crystal	space group	theory	energy gain ΔE of the lowest spin order identified, collinear or noncollinear, vs. the candidate's own order [meV per magnetic atom]	energy gain of noncollinear order at fixed geometry [meV per magnetic atom]	relative spin angle θ for the closest neighbors that are not collinear [degrees]	noncollinear stabilization energy relative to the most stable collinear configuration [meV per magnetic atom]	noncoplanar energy gain ΔE vs. the lowest collinear or coplanar spin arrangement [meV per magnetic atom]	energy of the FM state above the lowest magnetic order (collinear or noncollinear) [meV per magnetic atom]
Bi₂MnMg₄Te₂	P3m1	r2SCAN+rVV10	10.1	8.0	120	7.8	0.0	87